HSE06 gives Pd6Ge2S (space group P-62m) (remark: doubtful: it includes the strain energy of another functional's geometry) an E_f of -0.54 eV per atom. r2SCAN gives IrRh2 (space group #71) an E_f of -0.03 eV per atom. rVV10 predicts that C8O4S2 (space group #58) has an E_f of -0.19 eV per atom. PET-MAD-S 1.6 (machine-learned potential) predicts that GaIn3Sb2As2 (space group #38) has an E_f of -0.21 eV per atom.